amorphous silicon-carbon (42 at.% Si and 58 at.% C, density 2.608 g/cm³) by r2SCAN+rVV10 (remark: a learned potential made the glass; this method failed its lab check; its conductivities tend to be low) → κ_AF at 600 K 1.43 W/m-K
amorphous Sn0.58Zn0.27W0.15Ox by r2SCAN+rVV10 (remark: a learned potential made the glass; this method failed its lab check; its conductivities tend to be low) → κ_AF at 600 K 0.813 W/m-K
amorphous Sn52Ga29Mg19 oxide by r2SCAN+rVV10 (remark: a learned potential made the glass; this method failed its lab check; its conductivities tend to be low) → κ_AF at 600 K 0.971 W/m-K
amorphous TaBiOx (Ta:Bi = 76:24) by r2SCAN+rVV10 (remark: a learned potential made the glass; this method failed its lab check; its conductivities tend to be low) → κ_AF at 100 K 0.316 W/m-K, κ_AF at 150 K 0.422 W/m-K, κ_AF at 200 K 0.499 W/m-K, κ_AF at 250 K 0.556 W/m-K, κ_AF at 400 K 0.653 W/m-K, κ_AF at 500 K 0.685 W/m-K
amorphous Al76Zr18Si6 oxide by r2SCAN+rVV10 (remark: a learned potential made the glass; this method failed its lab check; its conductivities tend to be low) → κ_AF at 600 K 1.54 W/m-K
amorphous Zn46In26Si15Mg13 oxide by r2SCAN+rVV10 (remark: a learned potential made the glass; this method failed its lab check; its conductivities tend to be low) → κ_AF at 600 K 0.839 W/m-K
amorphous Ge–Te–Se (50 at.% Ge, 33 at.% Te and 17 at.% Se) by r2SCAN+rVV10 (remark: a learned potential made the glass; this method failed its lab check; its conductivities tend to be low) → κ_AF at 600 K 0.188 W/m-K
amorphous Al0.54Ba0.25Si0.16B0.05Ox by r2SCAN+rVV10 (remark: a learned potential made the glass; this method failed its lab check; its conductivities tend to be low) → κ_AF at 600 K 0.811 W/m-K
amorphous Hf74Mg19Al7 oxide by r2SCAN+rVV10 (remark: a learned potential made the glass; this method failed its lab check; its conductivities tend to be low) → κ_AF at 100 K 0.398 W/m-K, κ_AF at 150 K 0.564 W/m-K, κ_AF at 200 K 0.692 W/m-K, κ_AF at 250 K 0.785 W/m-K, κ_AF at 400 K 0.936 W/m-K, κ_AF at 500 K 0.982 W/m-K
amorphous Zr0.5Bi0.4Nb0.1Ox by r2SCAN+rVV10 (remark: a learned potential made the glass; this method failed its lab check; its conductivities tend to be low) → κ_AF at 600 K 0.828 W/m-K
amorphous As42Ge23Te35 by r2SCAN+rVV10 (remark: a learned potential made the glass; this method failed its lab check; its conductivities tend to be low) → κ_AF at 100 K 0.134 W/m-K, κ_AF at 150 K 0.141 W/m-K, κ_AF at 200 K 0.144 W/m-K, κ_AF at 250 K 0.145 W/m-K, κ_AF at 400 K 0.147 W/m-K, κ_AF at 500 K 0.147 W/m-K
amorphous hafnium scandium silicon oxynitride (Hf0.75Sc0.2Si0.05O0.76N0.76) by r2SCAN+rVV10 (remark: a learned potential made the glass; this method failed its lab check; its conductivities tend to be low) → κ_AF at 100 K 0.385 W/m-K, κ_AF at 150 K 0.527 W/m-K, κ_AF at 200 K 0.638 W/m-K, κ_AF at 250 K 0.721 W/m-K, κ_AF at 400 K 0.857 W/m-K, κ_AF at 500 K 0.899 W/m-K
amorphous Hf0.58La0.21Si0.21Ox by r2SCAN+rVV10 (remark: a learned potential made the glass; this method failed its lab check; its conductivities tend to be low) → κ_AF at 600 K 0.835 W/m-K
amorphous Si77Mg23 oxynitride with 32% N by r2SCAN+rVV10 (remark: a learned potential made the glass; this method failed its lab check; its conductivities tend to be low) → κ_AF at 600 K 1.34 W/m-K
amorphous tin zinc indium oxide (Zn/(Sn+Zn+In) = 0.36, In/(Sn+Zn+In) = 0.24) by r2SCAN+rVV10 (remark: a learned potential made the glass; this method failed its lab check; its conductivities tend to be low) → κ_AF at 600 K 0.907 W/m-K
amorphous Ge–Sb–Se (7 at.% Ge, 25 at.% Sb and 68 at.% Se) by r2SCAN+rVV10 (remark: a learned potential made the glass; this method failed its lab check; its conductivities tend to be low) → κ_AF at 600 K 0.150 W/m-K
amorphous Sn0.66Si0.27Zn0.07Ox by r2SCAN+rVV10 (remark: a learned potential made the glass; this method failed its lab check; its conductivities tend to be low) → κ_AF at 100 K 0.369 W/m-K, κ_AF at 150 K 0.483 W/m-K, κ_AF at 200 K 0.558 W/m-K, κ_AF at 250 K 0.610 W/m-K, κ_AF at 400 K 0.694 W/m-K, κ_AF at 500 K 0.720 W/m-K
amorphous C3H (density 2.478 g/cm³) by r2SCAN+rVV10 (remark: a learned potential made the glass; this method failed its lab check; its conductivities tend to be low) → κ_AF at 100 K 0.418 W/m-K, κ_AF at 150 K 0.772 W/m-K, κ_AF at 200 K 1.13 W/m-K, κ_AF at 250 K 1.44 W/m-K, κ_AF at 400 K 2.14 W/m-K, κ_AF at 500 K 2.42 W/m-K
amorphous In55Si25Al13Zn7 oxide by r2SCAN+rVV10 (remark: a learned potential made the glass; this method failed its lab check; its conductivities tend to be low) → κ_AF at 100 K 0.383 W/m-K, κ_AF at 150 K 0.498 W/m-K, κ_AF at 200 K 0.576 W/m-K, κ_AF at 250 K 0.629 W/m-K, κ_AF at 400 K 0.715 W/m-K, κ_AF at 500 K 0.743 W/m-K
amorphous indium zinc oxide (In0.84Zn0.16O1.42) by r2SCAN+rVV10 (remark: a learned potential made the glass; this method failed its lab check; its conductivities tend to be low) → κ_AF at 100 K 0.455 W/m-K, κ_AF at 150 K 0.592 W/m-K, κ_AF at 200 K 0.685 W/m-K, κ_AF at 250 K 0.748 W/m-K, κ_AF at 400 K 0.842 W/m-K, κ_AF at 500 K 0.869 W/m-K
amorphous Si93Zr7 oxynitride with 87% N by r2SCAN+rVV10 (remark: a learned potential made the glass; this method failed its lab check; its conductivities tend to be low) → κ_AF at 100 K 0.451 W/m-K, κ_AF at 150 K 0.738 W/m-K, κ_AF at 200 K 0.963 W/m-K, κ_AF at 250 K 1.13 W/m-K, κ_AF at 400 K 1.44 W/m-K, κ_AF at 500 K 1.55 W/m-K
amorphous AlMgZrOx (Al:Mg:Zr = 80:14:6) by r2SCAN+rVV10 (remark: a learned potential made the glass; this method failed its lab check; its conductivities tend to be low) → κ_AF at 600 K 1.74 W/m-K
amorphous Sb33Ge31Se36 by r2SCAN+rVV10 (remark: a learned potential made the glass; this method failed its lab check; its conductivities tend to be low) → κ_AF at 600 K 0.170 W/m-K
amorphous Ta0.54Ti0.36Si0.1Ox by r2SCAN+rVV10 (remark: a learned potential made the glass; this method failed its lab check; its conductivities tend to be low) → κ_AF at 100 K 0.367 W/m-K, κ_AF at 150 K 0.518 W/m-K, κ_AF at 200 K 0.630 W/m-K, κ_AF at 250 K 0.714 W/m-K, κ_AF at 400 K 0.859 W/m-K, κ_AF at 500 K 0.908 W/m-K